Computed values

With r²SCAN+rVV10 with HSE06 band edges, we obtain for an I dopant on a Se site (ISe) in GaSe2 (P1) (1a position (0.4, 0.49, 0.43), optimal growth conditions for forming this defect) an E_f(q = +1, E_F = E_VBM) of 1.08 eV, an E_f(q = 0, E_F = E_VBM) of 1.70 eV and an E_f(q = -1, E_F = E_VBM) of 2.85 eV.
With r²SCAN with HSE06 band edges, we obtain for a Ta monovacancy (v_Ta) in VTaO5 (P2_1/c) (Wyckoff 4e, fractional coordinates (0.44, 0.75, 0.8), defect formation energy minimized over allowed chemical potentials) (remark: further charges may be stable) an E_f(q = +3, E_F = E_VBM) of 3.22 eV, an E_f(q = +2, E_F = E_VBM) of 4.97 eV, an E_f(q = 0, E_F = E_VBM) of 7.81 eV, an E_f(q = -1, E_F = E_VBM) of 9.14 eV, an E_f(q = -2, E_F = E_VBM) of 11.96 eV and an E_f(q = -3, E_F = E_VBM) of 14.34 eV.
With r²SCAN+rVV10 with HSE06 band edges, we obtain for a vanadium dopant on a Mg site in Mg3TeSe2 (Cc) (4a position (0.03, 0.41, 0.02), optimal growth conditions for forming this defect) an E_f(q = +3, E_F = E_VBM) of 0.40 eV, an E_f(q = +2, E_F = E_VBM) of -0.21 eV, an E_f(q = +1, E_F = E_VBM) of -0.35 eV, an E_f(q = 0, E_F = E_VBM) of 1.20 eV, an E_f(q = -1, E_F = E_VBM) of 4.39 eV and an E_f(q = -2, E_F = E_VBM) of 8.45 eV.
Calculations on Na on Ba's site in BaCO3 (Pmmn) (in the growth that favours it most) with r²SCAN with HSE06 band edges (remark: further charges may be stable) yield an E_f(q = -1, E_F = E_VBM) of 2.35 eV.
With r²SCAN with HSE06 band edges, we obtain for Mg on Sc's site in ScAlTeO6 (P-31c) (in the growth that favours it most) (remark: further charges may be stable) an E_f(q = 0, E_F = E_VBM) of 1.73 eV and an E_f(q = -1, E_F = E_VBM) of 3.02 eV.
With r²SCAN with HSE06 band edges, we obtain for a Zr dopant on a Sc site (ZrSc) in TiScSbO6 (P-31c) (growth conditions giving the lowest defect formation energy) an E_f(q = +1, E_F = E_VBM) of -2.89 eV and an E_f(q = -1, E_F = E_VBM) of 5.11 eV.
With r²SCAN+rVV10 with HSE06 band edges, we obtain for Nb on Mo's site in MoSeS (P-3m1) (in the growth that favours it most) (remark: further charges may be stable) an E_f(q = 0, E_F = E_VBM) of 0.30 eV and an E_f(q = -1, E_F = E_VBM) of 0.39 eV.
Calculations on a P monovacancy (VP) in trilithium heptaphosphide (P2_12_12_1) (4a position (0.03, 0.94, 0.57), optimal growth conditions for forming this defect) with r²SCAN with HSE06 band edges (remark: further charges may be stable) yield an E_f(q = +3, E_F = E_VBM) of 1.10 eV, an E_f(q = +2, E_F = E_VBM) of 1.24 eV, an E_f(q = +1, E_F = E_VBM) of 0.79 eV, an E_f(q = 0, E_F = E_VBM) of 2.07 eV, an E_f(q = -1, E_F = E_VBM) of 3.32 eV and an E_f(q = -2, E_F = E_VBM) of 5.01 eV.